{"compound": "Ba2BiNbO6", "space_group": "R-3", "system": "+2% biaxial strain in the (0001) plane, other dimensions held", "method": "r2SCAN+D3(BJ)-ATM", "E_strained − E_unstrained [meV atom⁻¹]": 12.26, "mean biaxial stress (tension positive) [GPa]": 5.960}